Q: What does PET-OMat-S (machine-learned potential) give for SnO$_2$ (space group P6$_2$22)?
A: The unit cell volume is 208.3 Å³, the number of formula units Z is 3 and the volume per atom is 23.15 Å³.

Q: What does GFN1-xTB (tight binding) give for InGa$_3$O$_6$ (space group Cm)?
A: The cell volume V is 251.0 Å³, the number of formula units Z is 2 and the volume per atom is 12.55 Å³.

Task: estimate the PET-OMAD-S (machine-learned potential) result for ordered Hg0.5Zn0.5Se0.25S0.25Te0.5 (space group Pmm2).
Answer: cell volume 436.4 Å³ and number of atoms in the cell 16

Task: estimate the r2SCAN result for KNa2VO4 (space group P21/m).
Answer: unit cell volume (16 atoms) 243.8 Å³ and volume per atom 15.24 Å³

Q: What does r2SCAN+U give for VSiO(PO$_4$)$_2$ (space group P4/ncc)?
A: The cell volume V (Z = 4) is 622.4 Å³.

Q: What does PBEsol+D3(BJ) give for Ba$_2$OTe (space group P4/nmm)?
A: The conventional cell volume (8 atoms) is 241.0 Å³.

Task: estimate the r2SCAN result for Co$_8$Pt (space group I4/mmm).
Answer: cell volume 206.1 Å³, number of formula units Z 2 and volume per atom 11.45 Å³

Task: estimate the HSE06 result for langasite-type Sr$_3$Fe$_3$TaSi$_2$O$_{14}$.
Answer: cell volume V 309.8 Å³, number of formula units Z 1 and volume per atom 13.47 Å³

Q: What does CHGNet 0.3.0 (machine-learned potential) give for In$_2$AlN$_3$ (space group P$\bar{3}$m1)?
A: The conventional cell volume (6 atoms) is 68.82 Å³.

Task: estimate the r2SCAN result for Sr$_2$AgMg (space group P2$_1$/m).
Answer: unit cell volume 284.6 Å³, number of atoms in the cell 8 and volume per atom 35.57 Å³

Task: estimate the r2SCAN result for YZr3S6 (space group C2/m).
Answer: unit-cell volume 441.4 Å³ and number of atoms in the cell 20

Task: estimate the PBE result for Cd$_2$ZnHgSSe$_3$ (space group Pm).
Answer: conventional cell volume (8 atoms) 218.2 Å³